{"formula": "MoZn6", "sg": "Fm-3m", "xc": "r²SCAN", "Vzz(Mo) [×10²¹ V/m²]": 0.00, "Vzz(Zn) [×10²¹ V/m²]": -12.7, "EFG asymmetry parameter η at the Zn site": 0.18, "Zn quadrupolar coupling constant CQ (absolute value) [MHz]": 37.5, "highest zero-field quadrupole resonance frequency of the Zn nuclei [MHz]": 11.2}